First-principles data

MnN₂Ni [I-42d, #122] by r2SCAN (remark: metallic, and in good metals electrons carry most of the heat) => bulk over shear modulus 3.84, longitudinal sound speed 6.47 km/s, transverse sound speed 2.84 km/s, mean sound speed 3.21 km/s, Debye temperature 440 K, minimum lattice thermal conductivity 1.4 W/(m K)
CaSc2TiO6 [R3] by r2SCAN => bulk over shear modulus 2.25, longitudinal sound speed 8.44 km/s, transverse sound speed 4.46 km/s, mean sound speed 4.99 km/s, Debye temperature 651 K, minimum lattice thermal conductivity 1.9 W/(m K)
Au₂S [P4/nmm, #129] by r²SCAN+rVV10 => bulk over shear modulus 2.81, longitudinal sound speed 2.26 km/s, transverse sound speed 1.11 km/s, mean sound speed 1.24 km/s, Debye temperature 131 K, minimum lattice thermal conductivity 0.31 W/(m K)
C₂₀H₁₄CdN₁₆S₂ [P-1, #2] by r²SCAN+rVV10 => bulk over shear modulus 2.06, longitudinal sound speed 4.02 km/s, transverse sound speed 2.18 km/s, mean sound speed 2.43 km/s, Debye temperature 328 K, minimum lattice thermal conductivity 0.96 W/(m K)
IrMnSi [P-62m, #189] by r2SCAN (remark: metallic, and in good metals electrons carry most of the heat) => bulk over shear modulus 2.10, longitudinal sound speed 5.50 km/s, transverse sound speed 2.97 km/s, mean sound speed 3.31 km/s, Debye temperature 409 K, minimum lattice thermal conductivity 1.1 W/(m K)
Hf(AsO4)F [C2/m] by r2SCAN => bulk over shear modulus 2.21, longitudinal sound speed 5.76 km/s, transverse sound speed 3.06 km/s, mean sound speed 3.42 km/s, Debye temperature 435 K, minimum lattice thermal conductivity 1.2 W/(m K)
HfNbTe₄ [P-3m1, #164] by r²SCAN+rVV10 (remark: metallic, and in good metals electrons carry most of the heat) => bulk over shear modulus 1.30, longitudinal sound speed 2.84 km/s, transverse sound speed 1.75 km/s, mean sound speed 1.93 km/s, Debye temperature 187 K, minimum lattice thermal conductivity 0.37 W/(m K)
CoGa₆Sr₂ [C2/m, #12] by r2SCAN => bulk over shear modulus 1.99, longitudinal sound speed 3.67 km/s, transverse sound speed 2.01 km/s, mean sound speed 2.24 km/s, Debye temperature 241 K, minimum lattice thermal conductivity 0.56 W/(m K)
AsP₃ [Pm, #6] by r²SCAN+rVV10 => bulk over shear modulus 1.22, longitudinal sound speed 5.09 km/s, transverse sound speed 3.19 km/s, mean sound speed 3.51 km/s, Debye temperature 400 K, minimum lattice thermal conductivity 0.93 W/(m K)
ordered Mg₀.₅Cd₀.₅O [R-3m, #166] by r2SCAN => bulk over shear modulus 2.00, longitudinal sound speed 6.41 km/s, transverse sound speed 3.51 km/s, mean sound speed 3.91 km/s, Debye temperature 521 K, minimum lattice thermal conductivity 1.5 W/(m K)
C₂₂H₂₀Ag₂F₆N₄O₆S₂ [P-1, #2] by r²SCAN+rVV10 => bulk over shear modulus 2.44, longitudinal sound speed 3.42 km/s, transverse sound speed 1.76 km/s, mean sound speed 1.97 km/s, Debye temperature 272 K, minimum lattice thermal conductivity 0.83 W/(m K)
Rh5IrPt2 [I4/mmm] by r2SCAN (remark: metallic, and in good metals electrons carry most of the heat) => bulk over shear modulus 1.96, longitudinal sound speed 5.50 km/s, transverse sound speed 3.03 km/s, mean sound speed 3.38 km/s, Debye temperature 416 K, minimum lattice thermal conductivity 1.1 W/(m K)
Pr2SiO4Te [P21/c] by r2SCAN => bulk over shear modulus 2.13, longitudinal sound speed 4.78 km/s, transverse sound speed 2.57 km/s, mean sound speed 2.87 km/s, Debye temperature 328 K, minimum lattice thermal conductivity 0.81 W/(m K)
ordered Zr₀.₅Ti₀.₅Cu [Fm-3m, #225] by r2SCAN (remark: metallic, and in good metals electrons carry most of the heat) => bulk over shear modulus 3.54, longitudinal sound speed 5.07 km/s, transverse sound speed 2.30 km/s, mean sound speed 2.59 km/s, Debye temperature 306 K, minimum lattice thermal conductivity 0.85 W/(m K)
As₅La₆P [C2/m, #12] by r²SCAN+rVV10 => bulk over shear modulus 1.61, longitudinal sound speed 4.76 km/s, transverse sound speed 2.77 km/s, mean sound speed 3.08 km/s, Debye temperature 298 K, minimum lattice thermal conductivity 0.61 W/(m K)
NbSn₄Ti [I4/mcm, #140] by r2SCAN (remark: metallic, and in good metals electrons carry most of the heat) => bulk over shear modulus 2.17, longitudinal sound speed 4.49 km/s, transverse sound speed 2.40 km/s, mean sound speed 2.68 km/s, Debye temperature 282 K, minimum lattice thermal conductivity 0.65 W/(m K)
ordered SnTe₀.₂S₀.₈ [C2/m, #12] by r²SCAN+rVV10 (remark: metallic, and in good metals electrons carry most of the heat) => bulk over shear modulus 1.75, longitudinal sound speed 3.99 km/s, transverse sound speed 2.27 km/s, mean sound speed 2.53 km/s, Debye temperature 255 K, minimum lattice thermal conductivity 0.55 W/(m K)
C₆H₁₈Cl₂MnN₁₈O₄ [P3, #143] by r²SCAN+rVV10 => bulk over shear modulus 4.13, longitudinal sound speed 3.91 km/s, transverse sound speed 1.67 km/s, mean sound speed 1.89 km/s, Debye temperature 268 K, minimum lattice thermal conductivity 0.91 W/(m K)
AuCo₃Sc₄ [P4/mmm, #123] by r2SCAN (remark: metallic, and in good metals electrons carry most of the heat) => bulk over shear modulus 1.83, longitudinal sound speed 5.09 km/s, transverse sound speed 2.86 km/s, mean sound speed 3.19 km/s, Debye temperature 372 K, minimum lattice thermal conductivity 0.93 W/(m K)
Cu₉Ga₂Zn [P4/mmm, #123] by r2SCAN (remark: metallic, and in good metals electrons carry most of the heat) => bulk over shear modulus 3.20, longitudinal sound speed 4.87 km/s, transverse sound speed 2.29 km/s, mean sound speed 2.57 km/s, Debye temperature 334 K, minimum lattice thermal conductivity 1.0 W/(m K)
BiIn₃Mg [P-1, #2] by r²SCAN+rVV10 (remark: metallic, and in good metals electrons carry most of the heat) => bulk over shear modulus 4.16, longitudinal sound speed 2.70 km/s, transverse sound speed 1.15 km/s, mean sound speed 1.30 km/s, Debye temperature 130 K, minimum lattice thermal conductivity 0.32 W/(m K)
CsLi(NH2)2 [P6222] by r2SCAN => bulk over shear modulus 2.16, longitudinal sound speed 3.33 km/s, transverse sound speed 1.78 km/s, mean sound speed 1.99 km/s, Debye temperature 259 K, minimum lattice thermal conductivity 0.73 W/(m K)
BeO [Pm-3n, #223] by r2SCAN => bulk over shear modulus 1.85, longitudinal sound speed 11.2 km/s, transverse sound speed 6.26 km/s, mean sound speed 6.97 km/s, Debye temperature 1023 K, minimum lattice thermal conductivity 3.2 W/(m K); vs observed: BeO (P63mc): Debye temperature 1200 K (approximate); BeO (bromellite, P63mc): longitudinal speed of sound 12.05 km/s (polycrystal, 298 K, ultrasonic interferometry); BeO (wurtzite, P63mc): transverse speed of sound 7.279 km/s (298 K, Hill average of single-crystal elastic constants, ultrasonic pulse)
KCuPO₄·H₂O [P2₁/c, #14] by r2SCAN => bulk over shear modulus 1.91, longitudinal sound speed 4.14 km/s, transverse sound speed 2.30 km/s, mean sound speed 2.56 km/s, Debye temperature 334 K, minimum lattice thermal conductivity 0.93 W/(m K)